Q: What does DFT-r2SCAN give for HfIr₄Al₃ in P4/mmm?
A: The unit cell volume is 116.0 Å³, the number of formula units Z is 1 and the volume per atom is 14.50 Å³.

Task: estimate the vdW-DF3-opt2 result for Ba3GaO4F in I4/mcm.
Answer: unit cell volume 606.8 Å³ and number of atoms in the cell 36

Task: estimate the DFT-r2SCAN result for Zr₃BSe₃ in P2₁/m.
Answer: unit cell volume (Z = 2) 290.8 Å³ and volume per atom 20.77 Å³

Q: What does DFT-PBEsol give for ZnGeN₂ (zinc germanium dinitride) in R3m?
A: The unit cell volume (hexagonal axes) is 138.1 Å³ and the number of formula units Z is 3.

Q: What does r²SCAN+rVV10 give for RbLiS in P4/nmm?
A: The unit cell volume (6 atoms) is 138.2 Å³.

Task: estimate the DFT-HSE06 result for CdZn7O8 in P3m1.
Answer: unit cell volume 200.7 Å³ and number of atoms in the cell 16

Q: What does DFT-r2SCAN give for HfZrTi₂N₄ in P4mm?
A: The unit cell volume is 86.47 Å³ and the number of formula units Z is 1.

Q: What does DFT-r2SCAN give for LaYNi₄In₂ in Pmm2?
A: The unit cell volume (8 atoms) is 147.7 Å³ and the volume per atom is 18.46 Å³.